- TlHoSe2 [R-3m], electrons in the conduction band: r2SCAN + spin-orbit coupling highest power factor over relaxation time (with a coefficient of at least 100 microvolt per K, 300 K) 21 ×10¹⁰ W/(m K² s)
- Cu2CdSiTeSe3 [Cm], electrons in the conduction band: HSE06 + spin-orbit coupling highest power factor over relaxation time (with a coefficient of at least 100 microvolt per K, 300 K) 1.5 ×10¹⁰ W/(m K² s), highest power factor over relaxation time (with a coefficient of at least 100 microvolt per K, 600 K) 5.3 ×10¹⁰ W/(m K² s), highest power factor over relaxation time (with a coefficient of at least 100 microvolt per K, 900 K) 17 ×10¹⁰ W/(m K² s)
- half-Heusler MgCuSb [F-43m], electrons: r2SCAN + spin-orbit coupling (remark: The undoped crystal's own electrons and holes change the coefficient by 10 μV/K or more up to 10²¹ per cm³ at 300 K, up to 10²¹ at 600 K and up to 10²¹ at 900 K, and the second set's often at heavier doping and lower temperature too. Those values hang on the overlap, and on giving electrons and holes the same relaxation time. r2SCAN can close a real gap. HSE06 gives these bands no gap) highest power factor over relaxation time (300 K) 1.2 ×10¹⁰ W/(m K² s), highest power factor over relaxation time (600 K) 4.7 ×10¹⁰ W/(m K² s), highest power factor over relaxation time (900 K) 10 ×10¹⁰ W/(m K² s)
- La4N2S3 [Pnnm], holes: r2SCAN + spin-orbit coupling highest power factor over relaxation time (300 K) 6.8 ×10¹⁰ W/(m K² s), highest power factor over relaxation time (600 K) 13 ×10¹⁰ W/(m K² s), highest power factor over relaxation time (900 K) 18 ×10¹⁰ W/(m K² s)
- zircon-type yttrium orthoarsenate [I41/amd], electrons in the conduction band: r2SCAN + spin-orbit coupling highest power factor over relaxation time (with a coefficient of at least 100 microvolt per K, 900 K) 14 ×10¹⁰ W/(m K² s)
- Ge3As2P [C2/m], holes: HSE06 + spin-orbit coupling highest power factor over relaxation time (300 K) 7.5 ×10¹⁰ W/(m K² s), highest power factor over relaxation time (600 K) 16 ×10¹⁰ W/(m K² s), highest power factor over relaxation time (900 K) 23 ×10¹⁰ W/(m K² s)
- BeGeP2 [I-42d], electrons: r2SCAN + spin-orbit coupling (remark: The undoped crystal's own electrons and holes change the coefficient by 10 μV/K or more up to 10¹⁸ per cm³ at 900 K, and the second set's often at heavier doping and lower temperature too. Those values hang on the gap, and on giving electrons and holes the same relaxation time. r2SCAN usually makes a gap too narrow. HSE06 gives these bands a gap of 1.58 eV) highest power factor over relaxation time (300 K) 6.4 ×10¹⁰ W/(m K² s), highest power factor over relaxation time (600 K) 26 ×10¹⁰ W/(m K² s), highest power factor over relaxation time (900 K) 58 ×10¹⁰ W/(m K² s)
- Bi2OSe2 [P4/nmm], electrons in the conduction band: r2SCAN + spin-orbit coupling (remark: The undoped crystal's own electrons and holes change the coefficient by 10 μV/K or more up to 10¹⁹ per cm³ at 600 K and up to 10¹⁹ at 900 K, and the second set's often at heavier doping and lower temperature too. Those values hang on the gap, and on giving electrons and holes the same relaxation time. r2SCAN usually makes a gap too narrow. HSE06 gives these bands a gap of 0.48 eV) highest power factor over relaxation time (with a coefficient of at least 100 microvolt per K, 900 K) 38 ×10¹⁰ W/(m K² s)
- AgGaAl4S8 [P-42m], electrons in the conduction band: HSE06 + spin-orbit coupling highest power factor over relaxation time (with a coefficient of at least 100 microvolt per K, 300 K) 9.9 ×10¹⁰ W/(m K² s)
- IrAsSe [Pca21], electrons in the conduction band: HSE06 + spin-orbit coupling highest power factor over relaxation time (with a coefficient of at least 100 microvolt per K, 300 K) 3.2 ×10¹⁰ W/(m K² s), highest power factor over relaxation time (with a coefficient of at least 100 microvolt per K, 600 K) 11 ×10¹⁰ W/(m K² s)
- C6H12O14P2Zn [P-1], electrons in the conduction band: r2SCAN + spin-orbit coupling highest power factor over relaxation time (300 K) 7.8 ×10¹⁰ W/(m K² s), highest power factor over relaxation time (600 K) 11 ×10¹⁰ W/(m K² s), highest power factor over relaxation time (900 K) 11 ×10¹⁰ W/(m K² s)
- MgPt(BO3)2 [R-3], holes: r2SCAN + spin-orbit coupling highest power factor over relaxation time (300 K) 25 ×10¹⁰ W/(m K² s), highest power factor over relaxation time (600 K) 31 ×10¹⁰ W/(m K² s), highest power factor over relaxation time (900 K) 28 ×10¹⁰ W/(m K² s)
- Rb2Pt(CN)4 [Imma], electrons: HSE06 + spin-orbit coupling highest power factor over relaxation time (300 K) 8.0 ×10¹⁰ W/(m K² s), highest power factor over relaxation time (600 K) 19 ×10¹⁰ W/(m K² s), highest power factor over relaxation time (900 K) 28 ×10¹⁰ W/(m K² s)
- ZnScRhO4 [Imma], electrons in the conduction band: r2SCAN + spin-orbit coupling highest power factor over relaxation time (300 K) 10 ×10¹⁰ W/(m K² s), highest power factor over relaxation time (600 K) 30 ×10¹⁰ W/(m K² s), highest power factor over relaxation time (900 K) 50 ×10¹⁰ W/(m K² s)
- BaIr2B2 [I4/mmm], holes: r2SCAN + spin-orbit coupling (remark: The undoped crystal's own electrons and holes change the coefficient by 10 μV/K or more up to 10²¹ per cm³ at 300 K, up to 10²¹ at 600 K and up to 10²¹ at 900 K, and the second set's often at heavier doping and lower temperature too. Those values hang on the overlap, and on giving electrons and holes the same relaxation time. r2SCAN can close a real gap. HSE06 gives these bands no gap) highest power factor over relaxation time (300 K) 0.55 ×10¹⁰ W/(m K² s), highest power factor over relaxation time (600 K) 1.9 ×10¹⁰ W/(m K² s), highest power factor over relaxation time (900 K) 3.3 ×10¹⁰ W/(m K² s)
- Ca2SnO4 [Cmce], holes: r2SCAN + spin-orbit coupling highest power factor over relaxation time (300 K) 25 ×10¹⁰ W/(m K² s), highest power factor over relaxation time (600 K) 34 ×10¹⁰ W/(m K² s), highest power factor over relaxation time (900 K) 36 ×10¹⁰ W/(m K² s)
- CdMoTeO6 [P-421m], electrons: r2SCAN + spin-orbit coupling highest power factor over relaxation time (300 K) 25 ×10¹⁰ W/(m K² s), highest power factor over relaxation time (600 K) 47 ×10¹⁰ W/(m K² s), highest power factor over relaxation time (900 K) 56 ×10¹⁰ W/(m K² s)
- SnGeSi2 [I-42d], electrons in the conduction band: r2SCAN + spin-orbit coupling (remark: The undoped crystal's own electrons and holes change the coefficient by 10 μV/K or more up to 10¹⁹ per cm³ at 900 K, and the second set's often at heavier doping and lower temperature too. Those values hang on the gap, and on giving electrons and holes the same relaxation time. r2SCAN usually makes a gap too narrow. HSE06 gives these bands a gap of 0.97 eV) highest power factor over relaxation time (with a coefficient of at least 100 microvolt per K, 300 K) 16 ×10¹⁰ W/(m K² s), highest power factor over relaxation time (with a coefficient of at least 100 microvolt per K, 600 K) 74 ×10¹⁰ W/(m K² s)
- Sc3AsTe3 [P21/m], electrons in the conduction band: r2SCAN + spin-orbit coupling (remark: The undoped crystal's own electrons and holes change the coefficient by 10 μV/K or more up to 10²⁰ per cm³ at 300 K, up to 10²¹ at 600 K and up to 10²¹ at 900 K, and the second set's often at heavier doping and lower temperature too. Those values hang on the overlap, and on giving electrons and holes the same relaxation time. r2SCAN can close a real gap) highest power factor over relaxation time (300 K) 3.5 ×10¹⁰ W/(m K² s), highest power factor over relaxation time (600 K) 6.7 ×10¹⁰ W/(m K² s), highest power factor over relaxation time (900 K) 13 ×10¹⁰ W/(m K² s)
- Y2Hf2O5Se2 [I4/mmm], electrons: HSE06 + spin-orbit coupling highest power factor over relaxation time (300 K) 6.9 ×10¹⁰ W/(m K² s), highest power factor over relaxation time (600 K) 20 ×10¹⁰ W/(m K² s), highest power factor over relaxation time (900 K) 34 ×10¹⁰ W/(m K² s)
- benitoite (BaTiSi3O9), holes: r2SCAN + spin-orbit coupling highest power factor over relaxation time (300 K) 13 ×10¹⁰ W/(m K² s), highest power factor over relaxation time (600 K) 26 ×10¹⁰ W/(m K² s), highest power factor over relaxation time (900 K) 31 ×10¹⁰ W/(m K² s)
- indium sesquitelluride (In2Te3) [I41md], electrons in the conduction band: r2SCAN + spin-orbit coupling highest power factor over relaxation time (300 K) 11 ×10¹⁰ W/(m K² s), highest power factor over relaxation time (600 K) 26 ×10¹⁰ W/(m K² s), highest power factor over relaxation time (900 K) 35 ×10¹⁰ W/(m K² s)
- YNiSb [F-43m], electrons in the conduction band: r2SCAN + spin-orbit coupling (remark: The undoped crystal's own electrons and holes change the coefficient by 10 μV/K or more up to 10¹⁹ per cm³ at 600 K and up to 10²⁰ at 900 K, and the second set's often at heavier doping and lower temperature too. Those values, of which some even have their sign reversed, hang on the gap, and on giving electrons and holes the same relaxation time. HSE06 gives these bands a gap of 0.39 eV) highest power factor over relaxation time (300 K) 23 ×10¹⁰ W/(m K² s), highest power factor over relaxation time (600 K) 58 ×10¹⁰ W/(m K² s), highest power factor over relaxation time (900 K) 97 ×10¹⁰ W/(m K² s)
- BiScSe3 [R3m], electrons in the conduction band: HSE06 + spin-orbit coupling highest power factor over relaxation time (300 K) 2.4 ×10¹⁰ W/(m K² s), highest power factor over relaxation time (600 K) 7.4 ×10¹⁰ W/(m K² s), highest power factor over relaxation time (900 K) 12 ×10¹⁰ W/(m K² s)